Crystal  Symmetry  System  Theory  Remark  Result
K4PbF6  R-3c  electrons  HSE06 with spin–orbit coupling  The electrons are so heavy that they may hop rather than move in bands, which the calculation assumes  Seebeck coefficient S at T = 300 K and doping concentration 1e+18 cm⁻³ -788 μV/K; Seebeck coefficient S at T = 300 K and doping concentration 1e+19 cm⁻³ -589 μV/K; Seebeck coefficient S at T = 300 K and doping concentration 1e+20 cm⁻³ -390 μV/K; Seebeck coefficient S at T = 300 K and doping concentration 1e+21 cm⁻³ -188 μV/K
Sr4RhNbO8  Cmmm  conduction electrons  r²SCAN with spin–orbit coupling  -  Seebeck coefficient S at T = 300 K and doping concentration 1e+18 cm⁻³ -500 μV/K; Seebeck coefficient S at T = 300 K and doping concentration 1e+19 cm⁻³ -302 μV/K; Seebeck coefficient S at T = 300 K and doping concentration 1e+20 cm⁻³ -110 μV/K; Seebeck coefficient S at T = 300 K and doping concentration 1e+21 cm⁻³ -13 μV/K
CaSeO4  I41/a  holes  HSE06 with spin–orbit coupling  The holes are so heavy that they may hop rather than move in bands, which the calculation assumes  Seebeck coefficient S at T = 300 K and doping concentration 1e+18 cm⁻³ 812 μV/K; Seebeck coefficient S at T = 300 K and doping concentration 1e+19 cm⁻³ 614 μV/K; Seebeck coefficient S at T = 300 K and doping concentration 1e+20 cm⁻³ 416 μV/K; Seebeck coefficient S at T = 300 K and doping concentration 1e+21 cm⁻³ 218 μV/K
ordered PbZr0.25Ti0.75O3  I4mm  hole carriers  HSE06 with spin–orbit coupling  -  Seebeck coefficient S at T = 300 K and doping concentration 1e+18 cm⁻³ 491 μV/K; Seebeck coefficient S at T = 300 K and doping concentration 1e+19 cm⁻³ 294 μV/K; Seebeck coefficient S at T = 300 K and doping concentration 1e+20 cm⁻³ 119 μV/K; Seebeck coefficient S at T = 300 K and doping concentration 1e+21 cm⁻³ 30 μV/K
C16H16N2O10Zn  P1  conduction electrons  HSE06 with spin–orbit coupling  -  Seebeck coefficient S at T = 300 K and doping concentration 1e+18 cm⁻³ -615 μV/K; Seebeck coefficient S at T = 300 K and doping concentration 1e+19 cm⁻³ -417 μV/K; Seebeck coefficient S at T = 300 K and doping concentration 1e+20 cm⁻³ -225 μV/K; Seebeck coefficient S at T = 300 K and doping concentration 1e+21 cm⁻³ -66 μV/K
Li3In2(PO4)3  R-3  holes  HSE06 with spin–orbit coupling  The holes are so heavy that they may hop rather than move in bands, which the calculation assumes  Seebeck coefficient S at T = 300 K and doping concentration 1e+18 cm⁻³ 748 μV/K; Seebeck coefficient S at T = 300 K and doping concentration 1e+19 cm⁻³ 549 μV/K; Seebeck coefficient S at T = 300 K and doping concentration 1e+20 cm⁻³ 351 μV/K; Seebeck coefficient S at T = 300 K and doping concentration 1e+21 cm⁻³ 153 μV/K
LaMoN3  C2/c  hole carriers  HSE06 with spin–orbit coupling  -  Seebeck coefficient S at T = 300 K and doping concentration 1e+18 cm⁻³ 708 μV/K; Seebeck coefficient S at T = 300 K and doping concentration 1e+19 cm⁻³ 510 μV/K; Seebeck coefficient S at T = 300 K and doping concentration 1e+20 cm⁻³ 313 μV/K; Seebeck coefficient S at T = 300 K and doping concentration 1e+21 cm⁻³ 128 μV/K
InS  Pnnm  electrons  HSE06 with spin–orbit coupling  -  Seebeck coefficient S at T = 300 K and doping concentration 1e+18 cm⁻³ -434 μV/K; Seebeck coefficient S at T = 300 K and doping concentration 1e+19 cm⁻³ -242 μV/K; Seebeck coefficient S at T = 300 K and doping concentration 1e+20 cm⁻³ -88 μV/K
Cu3VTe2Se2  Cmm2  electrons  r²SCAN with spin–orbit coupling  The undoped crystal's own electrons and holes change the coefficient by 10 μV/K or more up to 10¹⁸ per cm³ at 600 K and up to 10²⁰ at 900 K, and the second set's often at heavier doping and lower temperature too. Those values, of which some even have their sign reversed, hang on the gap, and on giving electrons and holes the same relaxation time. r2SCAN usually makes a gap too narrow  Seebeck coefficient S at T = 300 K and doping concentration 1e+18 cm⁻³ -659 μV/K; Seebeck coefficient S at T = 300 K and doping concentration 1e+19 cm⁻³ -462 μV/K; Seebeck coefficient S at T = 300 K and doping concentration 1e+20 cm⁻³ -275 μV/K; Seebeck coefficient S at T = 300 K and doping concentration 1e+21 cm⁻³ -123 μV/K
BaZnAs2O7  P21/c  electrons  r²SCAN with spin–orbit coupling  -  Seebeck coefficient S at T = 300 K and doping concentration 1e+18 cm⁻³ -390 μV/K; Seebeck coefficient S at T = 300 K and doping concentration 1e+19 cm⁻³ -201 μV/K; Seebeck coefficient S at T = 300 K and doping concentration 1e+20 cm⁻³ -63 μV/K
LiNbWO6  P-421m  conduction electrons  HSE06 with spin–orbit coupling  -  Seebeck coefficient S at T = 300 K and doping concentration 1e+18 cm⁻³ -729 μV/K; Seebeck coefficient S at T = 300 K and doping concentration 1e+19 cm⁻³ -531 μV/K; Seebeck coefficient S at T = 300 K and doping concentration 1e+20 cm⁻³ -338 μV/K; Seebeck coefficient S at T = 300 K and doping concentration 1e+21 cm⁻³ -164 μV/K
InGeO3  P-31m  conduction electrons  r²SCAN with spin–orbit coupling  -  Seebeck coefficient S at T = 300 K and doping concentration 1e+18 cm⁻³ -322 μV/K; Seebeck coefficient S at T = 300 K and doping concentration 1e+19 cm⁻³ -142 μV/K; Seebeck coefficient S at T = 300 K and doping concentration 1e+20 cm⁻³ -38 μV/K
KIn3Cr2O8(OH)6  R-3m  holes  HSE06 with spin–orbit coupling  -  Seebeck coefficient S at T = 300 K and doping concentration 1e+18 cm⁻³ 574 μV/K; Seebeck coefficient S at T = 300 K and doping concentration 1e+19 cm⁻³ 377 μV/K; Seebeck coefficient S at T = 300 K and doping concentration 1e+20 cm⁻³ 184 μV/K; Seebeck coefficient S at T = 300 K and doping concentration 1e+21 cm⁻³ 22 μV/K
Cs2Pd3S4  Fmmm  hole carriers  r²SCAN with spin–orbit coupling  The undoped crystal's own electrons and holes change the coefficient by 10 μV/K or more up to 10¹⁸ per cm³ at 900 K, and the second set's often at heavier doping and lower temperature too. Those values hang on the gap, and on giving electrons and holes the same relaxation time. r2SCAN usually makes a gap too narrow. HSE06 gives these bands a gap of 2.35 eV  Seebeck coefficient S at T = 300 K and doping concentration 1e+18 cm⁻³ 651 μV/K; Seebeck coefficient S at T = 300 K and doping concentration 1e+19 cm⁻³ 454 μV/K; Seebeck coefficient S at T = 300 K and doping concentration 1e+20 cm⁻³ 268 μV/K; Seebeck coefficient S at T = 300 K and doping concentration 1e+21 cm⁻³ 119 μV/K
SrIrP  P213  holes  r²SCAN with spin–orbit coupling  The undoped crystal's own electrons and holes change the coefficient by 10 μV/K or more up to 10²¹ per cm³ at 300 K, up to 10²¹ at 600 K and up to 10²¹ at 900 K, and the second set's often at heavier doping and lower temperature too. Those values hang on the overlap, and on giving electrons and holes the same relaxation time. r2SCAN can close a real gap. HSE06 gives these bands no gap  Seebeck coefficient S at T = 300 K and doping concentration 1e+18 cm⁻³ 3 μV/K; Seebeck coefficient S at T = 300 K and doping concentration 1e+19 cm⁻³ 3 μV/K; Seebeck coefficient S at T = 300 K and doping concentration 1e+20 cm⁻³ 3 μV/K; Seebeck coefficient S at T = 300 K and doping concentration 1e+21 cm⁻³ 2 μV/K
α-Li3N  -  conduction electrons  HSE06 with spin–orbit coupling  -  Seebeck coefficient S at T = 300 K and doping concentration 1e+18 cm⁻³ -406 μV/K; Seebeck coefficient S at T = 300 K and doping concentration 1e+19 cm⁻³ -232 μV/K; Seebeck coefficient S at T = 300 K and doping concentration 1e+20 cm⁻³ -118 μV/K; Seebeck coefficient S at T = 300 K and doping concentration 1e+21 cm⁻³ -33 μV/K
Hf2Pt2GaSb  I-42d  conduction electrons  r²SCAN with spin–orbit coupling  The undoped crystal's own electrons and holes change the coefficient by 10 μV/K or more up to 10¹⁸ per cm³ at 900 K, and the second set's often at heavier doping and lower temperature too. Those values hang on the gap, and on giving electrons and holes the same relaxation time. HSE06 gives these bands a gap of 1.20 eV  Seebeck coefficient S at T = 300 K and doping concentration 1e+18 cm⁻³ -534 μV/K; Seebeck coefficient S at T = 300 K and doping concentration 1e+19 cm⁻³ -341 μV/K; Seebeck coefficient S at T = 300 K and doping concentration 1e+20 cm⁻³ -181 μV/K; Seebeck coefficient S at T = 300 K and doping concentration 1e+21 cm⁻³ -56 μV/K
mixed-valence perovskite CsAuI3  -  hole carriers  r²SCAN with spin–orbit coupling  The undoped crystal's own electrons and holes change the coefficient by 10 μV/K or more up to 10¹⁹ per cm³ at 600 K and up to 10¹⁹ at 900 K, and the second set's often at heavier doping and lower temperature too. Those values, of which some even have their sign reversed, hang on the gap, and on giving electrons and holes the same relaxation time. r2SCAN usually makes a gap too narrow. HSE06 gives these bands a gap of 0.73 eV  Seebeck coefficient S at T = 300 K and doping concentration 1e+18 cm⁻³ 500 μV/K; Seebeck coefficient S at T = 300 K and doping concentration 1e+19 cm⁻³ 304 μV/K; Seebeck coefficient S at T = 300 K and doping concentration 1e+20 cm⁻³ 126 μV/K; Seebeck coefficient S at T = 300 K and doping concentration 1e+21 cm⁻³ 26 μV/K
Bi2WO4(TeO3)2  C2/c  conduction electrons  HSE06 with spin–orbit coupling  -  Seebeck coefficient S at T = 300 K and doping concentration 1e+18 cm⁻³ -583 μV/K; Seebeck coefficient S at T = 300 K and doping concentration 1e+19 cm⁻³ -386 μV/K; Seebeck coefficient S at T = 300 K and doping concentration 1e+20 cm⁻³ -197 μV/K
ordered BiSbTe1.5Se1.5  R3m  hole carriers  HSE06 with spin–orbit coupling  -  Seebeck coefficient S at T = 300 K and doping concentration 1e+18 cm⁻³ 135 μV/K; Seebeck coefficient S at T = 300 K and doping concentration 1e+20 cm⁻³ 102 μV/K
Cs2Li2TiO4  P-1  holes  HSE06 with spin–orbit coupling  The holes are so heavy that they may hop rather than move in bands, which the calculation assumes  Seebeck coefficient S at T = 300 K and doping concentration 1e+18 cm⁻³ 718 μV/K; Seebeck coefficient S at T = 300 K and doping concentration 1e+19 cm⁻³ 520 μV/K; Seebeck coefficient S at T = 300 K and doping concentration 1e+20 cm⁻³ 321 μV/K; Seebeck coefficient S at T = 300 K and doping concentration 1e+21 cm⁻³ 123 μV/K
Bi3InO6  R-3  hole carriers  r²SCAN with spin–orbit coupling  -  Seebeck coefficient S at T = 300 K and doping concentration 1e+18 cm⁻³ 741 μV/K; Seebeck coefficient S at T = 300 K and doping concentration 1e+19 cm⁻³ 542 μV/K; Seebeck coefficient S at T = 300 K and doping concentration 1e+20 cm⁻³ 344 μV/K; Seebeck coefficient S at T = 300 K and doping concentration 1e+21 cm⁻³ 146 μV/K
HgZn2S3  Fdd2  hole carriers  r²SCAN with spin–orbit coupling  -  Seebeck coefficient S at T = 300 K and doping concentration 1e+18 cm⁻³ 579 μV/K; Seebeck coefficient S at T = 300 K and doping concentration 1e+19 cm⁻³ 382 μV/K; Seebeck coefficient S at T = 300 K and doping concentration 1e+20 cm⁻³ 199 μV/K; Seebeck coefficient S at T = 300 K and doping concentration 1e+21 cm⁻³ 61 μV/K
Al5Sb3Te3  Pmm2  holes  HSE06 with spin–orbit coupling  -  Seebeck coefficient S at T = 300 K and doping concentration 1e+18 cm⁻³ 496 μV/K; Seebeck coefficient S at T = 300 K and doping concentration 1e+19 cm⁻³ 300 μV/K; Seebeck coefficient S at T = 300 K and doping concentration 1e+20 cm⁻³ 116 μV/K